Computed values

crystal	space group	system	functional	result
rubidium hydrosulfide	P21/m, No. 11	-0.75% equibiaxial strain in (010)	RS-DDH	theoretical lowest direct bandgap 5.839 eV
Li2Ga2SiTe2S4	I-42d, No. 122	-	derived from HSE06, and from the study of doping limits (r²SCAN, against HSE06's band edges)	separation of the n-type and p-type Fermi-level pinning energies 0.91 eV
LaNi5Si2	Immm, No. 71	-	r2SCAN meta-GGA	V/N 13.9 Å³ per atom
ScCoSn	P4/nmm, No. 129	-	r2SCAN meta-GGA	absolute value of the nuclear quadrupole coupling constant of cobalt 20.1 MHz; highest ν_NQR(Co) 3.96 MHz; Vzz(Sn) -0.77 ×10²¹ V/m²; electric field gradient asymmetry η at the tin nucleus 0.56